Calculated properties

We ran PW91 on InLa₆Mg (P1) and found that its volume of the unit cell (8 atoms) is 271.4 Å³.
When TaTlF₆ (R3̄m) is calculated with rVV10, the unit cell volume (hexagonal axes) is 403.8 Å³, the number of atoms in the cell is 24 and the volume per atom is 16.82 Å³.
We ran r2SCAN on CuPd₃RhSc₅ (P4/nmm) and found that its unit cell volume is 350.4 Å³ and its number of atoms in the cell is 20.
We ran r2SCAN+U on Ni₅Ca₂O₈ (C2/m) and found that its volume of the unit cell is 323.1 Å³ and its number of formula units Z is 2.